Calculations on CaPdP2O7 (Imma) with r²SCAN + SOC (remark: The undoped crystal's own electrons and holes change the coefficient by 10 μV/K or more up to 10¹⁸ per cm³ at 600 K and up to 10¹⁹ at 900 K, and the second set's often at heavier doping and lower temperature too. Those values hang on the gap, and on giving electrons and holes the same relaxation time. r2SCAN usually makes a gap too narrow. HSE06 gives these bands a gap of 2.38 eV) yield a undoped carriers of each sign (600 K) of 5e+17 per cm³ and a undoped carriers of each sign (900 K) of 8.9e+18 per cm³.
With DFT-HSE06, we obtain for Sr(NH3)2Br2 (C2/m) a calculated band gap of 5.68 eV.
Calculations on LaSbO4 (P21/c) with DFT-r2SCAN yield a field gradient Vzz (La) of 10.5 ×10²¹ V/m², a field gradient's asymmetry (La) of 0.86, a quadrupole coupling size (La) of 52.3 MHz, a highest NQR line (La) of 10.3 MHz, a field gradient Vzz (Sb) of 3.67 ×10²¹ V/m² and a field gradient's asymmetry (Sb) of 0.82.
Calculations on Pt5Cu (P-62m) with DFT-PBEsol yield a lowest optical phonon at the zone centre (negative if imaginary) of 55.54 cm⁻¹, a resistivity from phonons at 300 K (in the basal plane) of 26.73 μΩ cm, a resistivity from phonons at 300 K (along c) of 44.38 μΩ cm, an electron-phonon coupling constant λ of 0.673 and an electrons' mean free path at 300 K of 2.880 nm.
Calculations on LaZn (100) [Pm-3m] on a SrBr2 (001) [P4/n] substrate with r²SCAN+rVV10 yield a shortest distance across of 2.61 Å and an interface dipole of 0.19 eV.
Calculations on TcCl6 (P-31m) with DFT (LDA) (remark: doubtful: the smearing may have much effect on the result) yield a largest spin moment on one atom of 0.000 μB.
Calculations on Nd(SH)2Cl (P21/m) with DFT-r2SCAN (remark: 4f levels left out) yield an energy above hull of 0.0 meV/atom and a density of 3.61 g/cm³.
With r²SCAN+rVV10 with HSE06 band edges, we obtain for a lanthanum vacancy in La3SbS6 (Cmc21) (site 8b at 0.19 0.4 0.08, in the growth that favours it most) a formation energy with Fermi level in mid gap of 1.66 eV.
Calculations on TlCuCd2S4 (Pmn21) with r²SCAN+rVV10 yield a shear modulus of 19 GPa and a Young's modulus of 52 GPa.
Calculations on Tl2Au2P2Se6 (C2/m) with r²SCAN+rVV10 shifted to the HSE06 gap yield a calculated onset above band gap of 0.54 eV, an onset of direct absorption at 10 per μm of 2.67 eV, a direct absorption at 589 nm of 0.53 per μm and an efficiency of an ideal solar cell 0.5 μm thick by direct absorption of 14.9 %.
With DFT-r2SCAN, we obtain for SrGaTaO5 (C2/c) (at 600 K) a frequency below which heat is carried (50%) of 54 cm-1 and a frequency below which heat is carried (90%) of 333 cm-1.
With DFT-r2SCAN, we obtain for Ti5Au2Al (I4/mmm) a states at the Fermi level per eV per atom of its element (Ti 3d) of 0.63, a states at the Fermi level per eV per atom of its element (Au 5d) of 0.081 and a states at the Fermi level per eV per atom of its element (Al 3p) of 0.092.
Calculations on the (101) CrMn2GeC surface (I4/mcm) (outermost layer a half layer of C, subsurface Mn) with DFT-r2SCAN yield a mean surface energy of 1.75 J/m² and a mean tensile surface stress averaged over directions of 0.0 N/m.
Calculations on ZrNb3Ir6 (P21/m) with DFT-r2SCAN yield a mean Bader basin volume (Zr) of 11.7 Å³, a mean Bader basin volume (Nb) of 12.3 Å³ and a mean Bader basin volume (Ir) of 18.2 Å³.
With r²SCAN shifted to the HSE06 gap, we obtain for Li3USn2S6 (C2/m) a calculated onset above band gap of 0.22 eV, an onset of direct absorption at 10 per μm of 2.25 eV, a direct absorption at 589 nm of 6.8 per μm and an efficiency of an ideal solar cell 0.5 μm thick by direct absorption of 24.8 %.
With DFT-r2SCAN, we obtain for AuIn3O6 (P-1) a mean electron effective mass of 0.24 electron masses.
Calculations on the vacancy–hydrogen complex (V(O)–H(i)) in sinoite (Si2N2O) with PBE0 (remark: the atom fills the vacancy) yield a transition level above valence band (+1/-1) of 4.14 eV.
With r²SCAN+rVV10, we obtain for KCdAsCl6 (P312) an electrons per atom (filled shells, K 3p) of 6.0, a band centre from the valence band top (filled shells, K 3p) of -11.70 eV, an electrons per atom (filled shells, Cd 4d) of 10, a band centre from the valence band top (filled shells, Cd 4d) of -6.95 eV, an electrons per atom (filled shells, As 4s) of 2.0 and a band centre from the valence band top (filled shells, As 4s) of -8.86 eV.
Calculations on TiW2B2 (P4/mbm) with DFT-r2SCAN yield a resistivity times mean free path along worst axis of 23.5 ×10⁻¹⁶ Ω m².
Calculations on a neutral aluminum vacancy in Co3GaAl2 (P4/mmm) (Al-rich) with DFT-r2SCAN (remark: ends as Co on Al's site beside a vacancy of Co) yield a formation energy of 2.96 eV.
Calculations on Zr3Al3C5 (0001) [P63/mmc] on an AlSb (111)A [F-43m] substrate, lattice match 2 with r²SCAN+rVV10 yield a shortest distance across of 2.14 Å and an interface dipole of -0.916 eV.
Calculations on Nb4CN3 (Pm) with DFT-HSE06 yield a volume of 11.7 Å³ per atom.
With DFT-r2SCAN, we obtain for ScHf2Ni3 (P4/mmm) a field gradient Vzz (Sc) of -1.61 ×10²¹ V/m², a field gradient's asymmetry (Sc) of 0.00, a quadrupole coupling size (Sc) of 8.55 MHz, a highest NQR line (Sc) of 1.83 MHz, a field gradient Vzz (Hf) of 4.72 ×10²¹ V/m² and a field gradient's asymmetry (Hf) of 0.00.
With r²SCAN+rVV10 and r²SCAN, we obtain for CdS (R3m) (remark: signs depend on the cell's orientation) a piezoelectric stress coefficient (e15) of -0.21 C/m², a piezoelectric stress coefficient (e22) of 0.10 C/m², a piezoelectric stress coefficient (e31) of -0.25 C/m² and a piezoelectric stress coefficient (e33) of 0.46 C/m².